Calculated properties

Y2Ni2O7 (Fd-3m) by r2SCAN+U -> static dielectric constant κ 19.3